First-principles data

Formula  Symmetry  Method  Remark  Energy of mixing from CaO and CaSe in the Fm-3m structure [meV/atom]
Ca4O3Se  Pm-3m  WC  doubtful: it includes the strain energy of another functional's geometry  387.6